{"formula": "MgFeMo2O8", "sg": "P2", "xc": "r²SCAN+U", "formation energy [eV/atom]": -2.1}
{"formula": "Sc3GaO6", "sg": "R-3", "case": "Sm on Sc's site, in the growth that favours it most", "xc": "r²SCAN with HSE06 band edges", "defect formation enthalpy with the Fermi energy at midgap [eV]": 1.20}